Calculated properties

crystal; space group; method; linear specific heat coefficient γ [mJ/(mol K²)]
FeLuSi; No. 129; PBEsol+DMFT; 6.582
Zn2Pt3Nb; No. 123; PBEsol+DMFT; 5.214